First-principles data

Nb$_{4}$Te$_{3}$SeS$_{4}$ (Pm); r²SCAN+D3(BJ) (remark: doubtful: it includes the strain energy of another functional's geometry); heat of formation -0.9 eV/atom
Ba$_{2}$Pt$_{2}$Sb (C2/c); r²SCAN+rVV10; DOS at E$_{F}$ with SOC 0.61 per eV per atom
Co$_{2}$Rh (C2/m); r2SCAN; volume 12 A^3/atom
SrCaZn2As3 (C2/m); r2SCAN; ΔE$_{hull}$ 3 meV atom⁻¹; cohesive energy per atom 3.16 eV/atom; D$_{calc}$ 5.03 g cm⁻³